Compound  Space group  Functional  Result
Y2CI  P6_3/mmc, no. 194  r2SCAN+rVV10  unit cell volume 179.3 Å³; number of formula units Z 2
Cu2CsBr3  Cmcm, no. 63  DFT (r2SCAN)  unit cell volume 704.9 Å³; number of formula units Z 4; volume per atom 29.37 Å³
ordered ScAl0.5Ga0.5  P4/mmm, no. 123  DFT (PBEsol)  unit cell volume 73.75 Å³; number of atoms in the cell 4
Sc2Ge  Pnma, no. 62  DFT (r2SCAN)  unit cell volume (Z = 4) 242.2 Å³
In7PAs6  R3m, no. 160  GFN1-xTB (tight binding)  unit cell volume (hexagonal axes) 1171 Å³; number of atoms in the cell 42
MoW  Cmmm, no. 65  DFT (PBE)  unit cell volume 191.8 Å³; number of formula units Z 6
Tl3FeF6  P21/c  r2SCAN+rVV10  unit cell volume (Z = 2) 355.8 Å³
AlGaPd6Ba2  R-3, no. 148  DFT (PBEsol)  unit cell volume (hexagonal axes) 624.3 Å³; number of formula units Z 3
Bi4As2Se3  P-3m1, no. 164  HSE06+D3  unit cell volume 250.7 Å³; number of atoms in the cell 9
GaNaCs2Br6  Fm-3m, no. 225  hybrid DFT (HSE06)  unit cell volume (40 atoms) 1342 Å³
RbCuC2  P4/mmm  DFT (PBEsol)  unit cell volume 97.76 Å³; number of formula units Z 1; volume per atom 24.44 Å³
SnRhY2  P2_1/m, no. 11  r2SCAN+D3(BJ)  unit cell volume 195.8 Å³; number of formula units Z 2
VZr2SrN5  P2_1/c, no. 14  DFT (r2SCAN)  unit cell volume 506.9 Å³; number of atoms in the cell 36
MoV4Ta  Cmmm, no. 65  r2SCAN+rVV10  unit cell volume (Z = 2) 172.8 Å³; volume per atom 14.40 Å³
ScGaO3  R3c, no. 161  DFT (PBE)  unit cell volume (hexagonal axes) 330.6 Å³; number of formula units Z 6
Li2Be2PAs  P-6m2  PET-OMat-S (machine-learned potential)  unit cell volume 89.23 Å³; number of atoms in the cell 6
SnZr2O6  P-31m, no. 162  B3LYP  unit cell volume 113.1 Å³; number of formula units Z 1
Sm2MgCoO6  P21/c  r2SCAN+U  unit cell volume 221.0 Å³; number of atoms in the cell 20
InAl3AsSb3  R3m, no. 160  DFT (r2SCAN)  unit cell volume (hexagonal axes) 696.4 Å³; number of formula units Z 3
Fe3As2  P-3m1, no. 164  SevenNet-0 (machine-learned potential)  unit cell volume (5 atoms) 68.71 Å³
Sn5Pb4Si  R3m  MACE-MPA-0 (machine-learned potential)  unit cell volume (hexagonal axes, 30 atoms) 1093 Å³
Al3Ru5  P-6m2, no. 187  PET-OMAD-S (machine-learned potential)  unit cell volume 111.9 Å³; number of atoms in the cell 8
Co4GeSi3  P2_1, no. 4  SevenNet-0 (machine-learned potential)  unit cell volume 179.8 Å³; number of formula units Z 2; volume per atom 11.24 Å³
Ca3BAsO3  P6_3/mmc, no. 194  MACE-MPA-0+D3(BJ) (machine-learned potential)  unit cell volume (Z = 2) 259.7 Å³